Computed values

Calculations on C7H7ClO4 (P-1) with r²SCAN+rVV10 yield an average atomic basin volume of carbon from Bader analysis of 8.9 Å3, an average atomic basin volume of hydrogen from Bader analysis of 3.5 Å3, an average atomic basin volume of oxygen from Bader analysis of 17.5 Å3 and an average atomic basin volume of chlorine from Bader analysis of 27.8 Å3.

Calculations on Fe7Co (P-6m2, no. 187) with r2SCAN meta-GGA yield a V/N of 12.0 Å³/atom.

With r2SCAN meta-GGA, we obtain for the (112) surface of LaPdCd2 (Cmcm, no. 63) (top layer PdCd, then LaCd) an isotropic part of the surface stress tensor (positive for tension) of 0.7 N/m.

With r²SCAN+U, we obtain for Lu2Cu(SO4)2(TeO3)2 (P-1, no. 2) an average spin moment per Cu atom including induced moments of 1 μB.

With r2SCAN meta-GGA, we obtain for alpha′-gallium(III) sulfide (Cc, no. 9) a 4s-projected electron count per Ga site in the occupied bands of 1.0, a VBM-referenced center of mass of the occupied Ga 4s partial DOS of -7.77 eV, a 4p-projected electron count per Ga site in the occupied bands of 1.6, a 3p-projected electron count per S site in the occupied bands of 4.6 and a VBM-referenced center of mass of the occupied S 3p partial DOS of -2.79 eV.

Calculations on YBiO3 (R3c, no. 161) with r²SCAN shifted to the HSE06 gap yield an index of refraction at 589 nm for light polarized perpendicular to the c-axis of 2.26 and an index of refraction along c at a wavelength of 589 nm of 2.23.

Calculations on NiMn2Ti3(PO4)6 (R3, no. 146) with r²SCAN+U yield an elastic shear modulus of 60 GPa and an elastic modulus of 156 GPa.

Calculations on the (10-11) surface of CuAl4 (R-3m, no. 166) (9.7 Å thick) with HISS (remark: doubtful: it includes the strain energy of another functional's geometry) yield an E_surf of 1.01 J/m2.

Calculations on Fe6Ge2P (P-62m, no. 189) with r²SCAN + SOC yield a spin contribution to the magnetization of 1.37 T.

With r2SCAN meta-GGA, we obtain for Pt2ZnAl (P4/mmm, no. 123) a real relative permittivity (n² − k²) at 633 nm of -4.2 and an imaginary dielectric function ε2(633 nm) of 9.2.

With r²SCAN+rVV10 with HSE06 band edges, we obtain for V(Ge) in ordered GeSe0.5S0.5 (Pmc2_1, no. 26) (2b position, fractional coordinates 0.5, 0.36, 0.25, optimal growth conditions for forming the defect) an E_form (EF at midgap) of 0.32 eV.

With r2SCAN meta-GGA, we obtain for TaMo3Ga2C2 (P3m1, no. 156) a V/N of 13.5 Å³/atom.

With r²SCAN shifted to the HSE06 gap, we obtain for Cs2NaMn(CN)6 (P2_1/c, no. 14) a calculated absorption onset energy minus bandgap of 0.10 eV, a photon energy at which the direct absorption coefficient reaches 10 μm⁻¹ of 5.24 eV, a coefficient of direct absorption for 589 nm light of 0.00 per μm and a theoretical maximum power conversion efficiency of a 0.5 μm thick solar cell from direct absorption of 2.8 %.

With r2SCAN meta-GGA, we obtain for the (001) surface of NiPt (C2/m, no. 12) (top layer Ni, then Pt) an isotropic part of the surface stress tensor (positive for tension) of 1.0 N/m.

Calculations on C10H9AgF3N3O3S (P-1, no. 2) with r²SCAN+rVV10 yield a slope of Eg versus pressure of -4.8 meV/GPa, a calculated hydrostatic deformation potential of the gap (dE_g/dlnV) of 0.07 eV, a calculated derivative of the smallest direct gap with respect to ln V of 0.03 eV and a hydrostatic bulk modulus of 14.3 GPa.

Calculations on Sr2IrSn8 (P4/mmm, no. 123) with r2SCAN meta-GGA yield an average atomic basin volume of strontium from Bader analysis of 18.5 Å3, an average atomic basin volume of iridium from Bader analysis of 24.5 Å3 and an average atomic basin volume of tin from Bader analysis of 28.5 Å3.

With r2SCAN meta-GGA, we obtain for TaNi4Pt (F-43m, no. 216) a bare intraband plasma frequency ħω_p of 3.27 eV, a lowest plasmon frequency of 17.33 eV, a plasmonic figure of merit −ε′/ε″ at 633 nm of 0.18, an αs (opaque sample) of 36 %, a daylight transmission at 10 nm thickness of 20 % and an avg. Im ε_inter for λ from 800 to 2500 nm of 67.

With PET-OMat-S (machine-learned potential), we obtain for HfNb3PdIn (P1) a Debye temperature ΘD from the average sound velocity of 259.3 K.

With r²SCAN + SOC, we obtain for C8H12Br2O4 (P2_1/c, no. 14) a hole-band spin splitting of 0.00 meV, a valence-band spin-splitting strength αv of 0.00 eV Å, a conduction-electron spin splitting of 0.00 meV and a k-linear conduction-band spin-splitting coefficient of 0.00 eV Å.

Calculations on Fe6SnSi (P4/mmm) with r2SCAN meta-GGA (remark: doubtful: it relaxed to a cell whose proportions differ from the given one's by over 8%) yield a DOS near EF (about ±0.2 eV) of 0.609 states/eV per atom, a DOS spin polarization near EF of -43.09 %, an isotropic shear modulus μ (Hill approximation) of 31.46 GPa, a Hill Young's modulus EH of 88.33 GPa, a second-order elastic constant C11 of 192.5 GPa and a second-order elastic constant C12 of 159.7 GPa.

With r²SCAN+rVV10, we obtain for AuVP2Se6 (P1, no. 1) a V/N of 23.5 Å³/atom.

Calculations on LuPt2Ni (P4/mmm, no. 123) with r2SCAN meta-GGA yield a longitudinal sound speed in the polycrystalline material of 4.240 km s⁻¹, an aggregate shear-wave velocity VS of 2.262 km s⁻¹ and a Debye temperature ΘD from the average sound velocity of 300.1 K.

With HSE06 + SOC, we obtain for holes in Hg2CdS3 (Cmc21) a S at carrier concentration 1e+18 cm⁻³ and T = 600 K of 649 μV K⁻¹, a S at carrier concentration 1e+19 cm⁻³ and T = 600 K of 452 μV K⁻¹, a S at carrier concentration 1e+20 cm⁻³ and T = 600 K of 260 μV K⁻¹ and a S at carrier concentration 1e+21 cm⁻³ and T = 600 K of 104 μV K⁻¹.

With r²SCAN with HSE06 band edges, we obtain for V(Mo) in molybdenum(VI) oxide (Pna2_1, no. 33) (in the growth limit that most favours this defect) (remark: further charges may be stable) an E_form at the VBM (q = -6) of 21.12 eV.